Calculated properties

CdZnSe2 (R3m); Stillinger-Weber (force field); unit-cell volume (hexagonal axes): 301.0 Å³; number of formula units Z: 3
Os$_2$Y (Fd$\bar{3}$m); DFT-PBE; unit-cell volume (Z = 8): 435.4 Å³; volume per atom: 18.14 Å³
WAs (P6$_3$mc); WC; unit-cell volume: 68.06 Å³; number of atoms in the cell: 4
Ac$_2$HAsO$_2$ (Cm); DFT (r2SCAN); unit-cell volume: 240.2 Å³; number of atoms in the cell: 12; volume per atom: 20.02 Å³